Computed values

Within GGA-PBE, substitutional Ta on the Ti site (TaTi) in TiCoPt2Al2 (Amm2) (1 of 6 replaced) (remark: doubtful) is found to have a net spin moment of the cell of 2.037 μB. A neutral In vacancy (VIn) (site 2 of 2) in InAlGaN3 (Pmm2) (24-atom supercell) was studied in WC, where its net spin moment of the cell equals 3 μB and its largest spin moment on one atom equals 0.249 μB.